crystal & symmetry & theory & reflectance at 450 nm [%] & reflectance at 550 nm [%] & reflectance at 633 nm [%] & reflectance at 650 nm [%] \\
\hline
monoclinic Ag2 Au5 Ba4 & P2/m & r²SCAN & 41 & 46 & 46 & 46 \\